Simulation summary

Calculations on Au2SiO3 [Cmcm] with r2SCAN yield a total magnetic moment per formula unit of 0.00 μB.
Calculations on intermetallic MgFePdPt [Pmmm] with TM (remark: another spin order may be lower) yield a total magnetic moment per formula unit of 3.53 μB.
Calculations on HfCoP [Pnma] with PBE yield a total magnetic moment per formula unit of 0.00 μB.
Calculations on Heusler Pd2MnSb [Fm-3m] with r2SCAN yield a total magnetic moment per formula unit of 4.51 μB.